First-principles data

monoclinic BiInSeS2 (P21/m) | r2SCAN+SOC (remark: The undoped crystal's own electrons and holes change the coefficient by 10 μV/K or more up to 10¹⁸ per cm³ at 900 K, and the second set's often at heavier doping and lower temperature too. Those values hang on the gap, and on giving electrons and holes the same relaxation time. r2SCAN usually makes a gap too narrow. HSE06 gives these bands a gap of 1.35 eV) | undoped electrical conductivity over relaxation time along the best-conducting direction at 600 K 0.00065 ×10¹⁸ per Ω m s | undoped electrical conductivity over relaxation time along the best-conducting direction at 900 K 0.034 ×10¹⁸ per Ω m s | intrinsic conductivity per relaxation time σ/τ at 600 K along the second most conductive axis 0.00023 ×10¹⁸ per Ω m s | intrinsic conductivity per relaxation time σ/τ at 900 K along the second most conductive axis 0.012 ×10¹⁸ per Ω m s | smallest principal value of intrinsic σ/τ at 600 K 0.00012 ×10¹⁸ per Ω m s | smallest principal value of intrinsic σ/τ at 900 K 0.0059 ×10¹⁸ per Ω m s
rhombohedral AlSiTe (R-3m) | r2SCAN+SOC (remark: The undoped crystal's own electrons and holes change the coefficient by 10 μV/K or more up to 10¹⁸ per cm³ at 900 K, and the second set's often at heavier doping and lower temperature too. Those values hang on the gap, and on giving electrons and holes the same relaxation time. r2SCAN usually makes a gap too narrow. HSE06 gives these bands a gap of 1.44 eV) | undoped conductivity σ along lattice vector a divided by scattering time τ at 600 K 0.00011 ×10¹⁸ per Ω m s | undoped conductivity σ along lattice vector a divided by scattering time τ at 900 K 0.0081 ×10¹⁸ per Ω m s | relaxation-time-normalized electrical conductivity of the undoped crystal parallel to the c axis at 600 K 0.00026 ×10¹⁸ per Ω m s | relaxation-time-normalized electrical conductivity of the undoped crystal parallel to the c axis at 900 K 0.017 ×10¹⁸ per Ω m s
Ag2HgSiSeS3 (Cm) | r2SCAN+SOC (remark: The undoped crystal's own electrons and holes change the coefficient by 10 μV/K or more up to 10¹⁸ per cm³ at 600 K and up to 10¹⁹ at 900 K, and the second set's often at heavier doping and lower temperature too. Those values, of which some even have their sign reversed, hang on the gap, and on giving electrons and holes the same relaxation time. r2SCAN usually makes a gap too narrow. HSE06 gives these bands a gap of 1.33 eV) | intrinsic σ/τ at 600 K 0.0078 ×10¹⁸ per Ω m s | intrinsic σ/τ at 900 K 0.12 ×10¹⁸ per Ω m s
tetragonal calcium gallium nitride CaGaN (P4/nmm) | r2SCAN+SOC (remark: The undoped crystal's own electrons and holes change the coefficient by 10 μV/K or more up to 10²¹ per cm³ at 300 K, up to 10²¹ at 600 K and up to 10²¹ at 900 K, and the second set's often at heavier doping and lower temperature too. Those values, of which some even have their sign reversed, hang on the overlap, and on giving electrons and holes the same relaxation time. r2SCAN can close a real gap. HSE06 gives these bands no gap) | undoped conductivity σ along lattice vector a divided by scattering time τ at 300 K 510 ×10¹⁸ per Ω m s | undoped conductivity σ along lattice vector a divided by scattering time τ at 600 K 510 ×10¹⁸ per Ω m s | undoped conductivity σ along lattice vector a divided by scattering time τ at 900 K 510 ×10¹⁸ per Ω m s | relaxation-time-normalized electrical conductivity of the undoped crystal parallel to the c axis at 300 K 75 ×10¹⁸ per Ω m s | relaxation-time-normalized electrical conductivity of the undoped crystal parallel to the c axis at 600 K 75 ×10¹⁸ per Ω m s | relaxation-time-normalized electrical conductivity of the undoped crystal parallel to the c axis at 900 K 74 ×10¹⁸ per Ω m s
orthorhombic calcium aluminum phosphide Ca5Al2P6 (Pbam) | r2SCAN+SOC (remark: The undoped crystal's own electrons and holes change the coefficient by 10 μV/K or more up to 10¹⁹ per cm³ at 900 K, and the second set's often at heavier doping and lower temperature too. Those values hang on the gap, and on giving electrons and holes the same relaxation time. r2SCAN usually makes a gap too narrow. HSE06 gives these bands a gap of 1.19 eV) | intrinsic σ/τ at 600 K 0.0046 ×10¹⁸ per Ω m s | intrinsic σ/τ at 900 K 0.095 ×10¹⁸ per Ω m s
HgCdTe2 (P3m1) | r2SCAN+SOC (remark: The undoped crystal's own electrons and holes change the coefficient by 10 μV/K or more up to 10¹⁹ per cm³ at 300 K, up to 10¹⁹ at 600 K and up to 10²⁰ at 900 K, and the second set's often at heavier doping and lower temperature too. Those values, of which some even have their sign reversed, hang on the gap, and on giving electrons and holes the same relaxation time. r2SCAN usually makes a gap too narrow. HSE06 gives these bands a gap of 0.34 eV) | undoped conductivity σ along lattice vector a divided by scattering time τ at 300 K 0.28 ×10¹⁸ per Ω m s | undoped conductivity σ along lattice vector a divided by scattering time τ at 600 K 0.95 ×10¹⁸ per Ω m s | undoped conductivity σ along lattice vector a divided by scattering time τ at 900 K 1.9 ×10¹⁸ per Ω m s | relaxation-time-normalized electrical conductivity of the undoped crystal parallel to the c axis at 300 K 0.20 ×10¹⁸ per Ω m s | relaxation-time-normalized electrical conductivity of the undoped crystal parallel to the c axis at 600 K 0.73 ×10¹⁸ per Ω m s | relaxation-time-normalized electrical conductivity of the undoped crystal parallel to the c axis at 900 K 1.5 ×10¹⁸ per Ω m s
monoclinic SrAg2GeSe2S2 (C2) | r2SCAN+SOC (remark: The undoped crystal's own electrons and holes change the coefficient by 10 μV/K or more up to 10¹⁸ per cm³ at 900 K, and the second set's often at heavier doping and lower temperature too. Those values hang on the gap, and on giving electrons and holes the same relaxation time. r2SCAN usually makes a gap too narrow. HSE06 gives these bands a gap of 1.09 eV) | smallest principal value of intrinsic σ/τ at 300 K 5.2e-06 ×10¹⁸ per Ω m s | smallest principal value of intrinsic σ/τ at 600 K 0.0054 ×10¹⁸ per Ω m s | smallest principal value of intrinsic σ/τ at 900 K 0.072 ×10¹⁸ per Ω m s
cubic NiP2 (Pa-3) | r2SCAN+SOC (remark: The undoped crystal's own electrons and holes change the coefficient by 10 μV/K or more up to 10²⁰ per cm³ at 300 K, up to 10²⁰ at 600 K and up to 10²¹ at 900 K, and the second set's often at heavier doping and lower temperature too. Those values hang on the overlap, and on giving electrons and holes the same relaxation time. r2SCAN can close a real gap. HSE06 gives these bands no gap) | intrinsic σ/τ at 300 K 12 ×10¹⁸ per Ω m s | intrinsic σ/τ at 600 K 23 ×10¹⁸ per Ω m s | intrinsic σ/τ at 900 K 37 ×10¹⁸ per Ω m s